First-principles data

1. LaSbO4 (space group P21/c, #14), O monovacancy, reduced coordinates (0.09, 0.12, 0.33), position 4e: DD-RSH-CAM (remark: further charges may be stable) transition level ε(2+/0) measured from the VBM 3.84 eV, transition level ε(2+/0) measured down from the CBM 2.72 eV
2. Sr2MnNi3As4 (space group P-4m2, #115): r2SCAN with spin–orbit coupling total spin magnetisation (μ₀M_spin) 0.25 T
3. HfRhIrSn (space group F-43m, #216): LDA DOS near EF (about ±0.2 eV) 0.752 states/eV per atom, mean magnitude of the group velocity on the Fermi surface 3.516 10⁵ m/s
4. Zr5Zn2C3 (space group R-3m): PET-MAD-S 1.6 (machine-learned potential) K0 125 GPa